Compound & Space group & System & Theory & Remark & Result \\
\hline
AgGeSiP$_{3}$ & Cm, monoclinic & point defect C$_{\mathrm{P}}$, 2a position with (x, y, z) = (0.82, 0, 0.58) & DFT-HSE06 & - & (0/1-) CTL above the VBM 0.04 eV; (0/1-) CTL below the CBM 0.27 eV \\
Y$_{4}$Ga$_{2}$O$_{9}$ & P2$_{1}$/c, monoclinic & point defect Vac$_{\mathrm{Y}}$, 4e Wyckoff site, (x, y, z) = (0.41, 0.63, 0.06) & r2SCAN with HSE06 band edges & further charges may be stable & (3+/2+) CTL above the VBM 0.51 eV; (3+/2+) CTL below the CBM 4.83 eV; (2+/1+) CTL above the VBM 0.77 eV; (2+/1+) CTL below the CBM 4.57 eV; (2-/3-) CTL above the VBM 1.93 eV; (2-/3-) CTL below the CBM 3.40 eV \\